We ran HSE06 + spin-orbit coupling on free holes in strontium hafnium oxide (space group R-3c) and found that its (S²σ/τ)_max at T = 300 K is 35 ×10¹⁰ W/(m K² s), its (S²σ/τ)_max at T = 600 K is 63 ×10¹⁰ W/(m K² s) and its (S²σ/τ)_max at T = 900 K is 76 ×10¹⁰ W/(m K² s).